First-principles data

Q: What does DFT (r2SCAN) give for CsNi2P2 (I4/mmm, #139)?
A: The charge-current spin polarization Pj (majority spin positive) is 0.00 %, the lowest Drude plasma frequency in any crystal direction is 1.12 eV, the highest Drude plasma frequency along any direction is 5.68 eV, the ρλ figure of merit is 14.4 10⁻¹⁶ Ω m², the ρλ figure of merit along the optimum axis is 9.8 10⁻¹⁶ Ω m² and the resistivity × electron MFP, worst axis is 244.7 10⁻¹⁶ Ω m².

Q: What does DFT (r2SCAN) give for KPtPb4 (Immm)?
A: The charge-current spin polarization Pj (majority spin positive) is 0.00 %, the lowest Drude plasma frequency in any crystal direction is 0.50 eV, the highest Drude plasma frequency along any direction is 4.23 eV, the ρλ figure of merit is 45.0 10⁻¹⁶ Ω m², the ρλ figure of merit along the optimum axis is 16.4 10⁻¹⁶ Ω m² and the resistivity × electron MFP, worst axis is 945.3 10⁻¹⁶ Ω m².